Formula & Space group & Case & Functional & Remark & Result \\
\hline
VSiO(PO$_4$)$_2$ & P4/ncc & - & r2SCAN+U & without LO-TO splitting & highest-frequency Γ mode without LO–TO splitting 1321 cm-1 \\
Ho$_3$Pd$_4$Ge$_4$ & Immm & - & r2SCAN & - & average imaginary part of the interband relative permittivity (800–2500 nm) 22 \\
SrRuO$_3$ (100) with a SrF$_2$ (110) overlayer & - & - & r2SCAN+rVV10 & this method missed its lab check & film electronic permittivity (out-of-plane) 2.18 \\
amorphous Si-Na-B-O (cation ratio Si:Na:B = 60:33:7) & - & - & r2SCAN+rVV10 & a learned potential made the glass & average Born effective charge of B 2.03 e; average Born effective charge of Na 1.07 e; average Born effective charge of O -1.59 e; average Born effective charge of Si 3.07 e \\
TlBa2ReN4 & P21/m & - & r2SCAN & - & mean Bader effective charge Q$_B$ of Tl 0.51 e; mean Bader effective charge Q$_B$ of Ba 1.49 e; mean Bader effective charge Q$_B$ of Re 2.18 e; mean Bader effective charge Q$_B$ of N -1.42 e \\
LaSbS$_2$Br$_2$ & P2$_1$/c & Eu at the La position (Eu$_\text{La}$), Wyck. 4e, frac. coords [0.38, 0.62, 0.26] & r2SCAN+rVV10 with HSE06 band edges & - & no-phonon line energy for electron trapping by the defect in charge state 0 1.79 eV; Franck-Condon shift d$_{FC}$ for capture of an electron by a center of charge 0 0.23 eV; mean energy of the phonons coupled to electron capture by a center of charge 0 23 meV; lower bound on the electron–phonon coupling strength (Huang–Rhys S) for electron capture at defect charge 0 10.3; classical ΔE$_b$ for nonradiative electron capture at charge 0 2.57 eV; free-to-bound emission peak (radiative electron capture, initial q = 0) 1.55 eV \\
ordered In$_{0.5}$Ga$_{0.125}$Al$_{0.375}$P & P-4m2 & - & r2SCAN & without LO-TO splitting & highest-frequency Γ mode without LO–TO splitting 446 cm-1 \\
Ag$_5$Cu$_2$F$_{12}$ & C2/m & - & r2SCAN & metallic, and in good metals electrons carry most of the heat & ratio of bulk modulus to shear modulus 4.58; speed of sound (longitudinal) 3.90 km s⁻¹; transverse sound velocity 1.60 km s⁻¹; mean sound speed 1.82 km s⁻¹; Debye temperature 226 K; κ$_{ph}$,min 0.69 W m-1 K-1 \\
MgNbOsAl & F-43m & absolute temperature 600 K & r2SCAN & - & Λ$_{median}$ of heat-carrying phonons 21 nm; v$_{median}$ of heat-carrying phonons 2.8 km s⁻¹; thermal-conductivity-weighted median phonon lifetime 6.6 ps \\
CaLaCrTiO$_6$ & Pc & absolute temperature 300 K & r2SCAN+U & - & lattice thermal conductivity 4.9 W m-1 K-1; κ$_{lat}$ without phonon-isotope scattering 4.9 W m-1 K-1; lattice thermal conductivity at a crystallite size of 100 nm 3.1 W m-1 K-1; lattice thermal diffusivity 1.8 mm²/s; isochoric heat capacity per unit volume 2.81 MJ/(m³ K); anharmonic phonon linewidth as a percentage of phonon frequency (weighted by heat capacity) 2.2 \\
Sr$_2$ZnP$_2$ & Cmc2$_1$ & - & r2SCAN+rVV10 and r2SCAN & - & frequency ω of the strongest infrared-active mode 236 cm-1; integrated IR intensity (strongest peak) 536 km/mol; IR intensity summed over all modes 2346 km/mol; highest polar longitudinal optical phonon frequency 316 cm-1 \\
Rb$_3$La$_2$CeTe$_6$ & C2/m & - & r2SCAN+rVV10 & - & m$_e$* along a 14 m_0; electron effective mass along the b axis 14 m_0 \\
ZrCo3B2 & R-3m & neutral Co vacancy, site 18h at 0.17 0.83 0.53, Co-rich & r2SCAN & - & energy of formation with atoms fixed at their unrelaxed positions 2.54 eV; Δμ$_{tot}$ 0.0 Bohr magnetons \\
ordered Ta$_{0.5}$Nb$_{0.5}$Mo$_4$ & Cmmm & - & r2SCAN & - & mass density 10.76 g/cm^3; mean NN distance 2.730 Å; a-axis length 4.491 Å; lattice constant b 15.94 Å; unit-cell edge length c 4.492 Å; average distance between Ta and its 8 nearest neighbours 2.787 Å \\
Ta$_2$Co$_2$InSb & I-42d & - & r2SCAN & - & shear elastic modulus 92.5 GPa; modulus of elasticity 236 GPa; ν 0.28; mass density 11.5 g/cm^3; bulk modulus 177 GPa; A^U 0.15 \\
Sr$_2$CoZrO$_6$ & Fm-3m & - & HSE06 & - & computed energy band gap 2.35 eV \\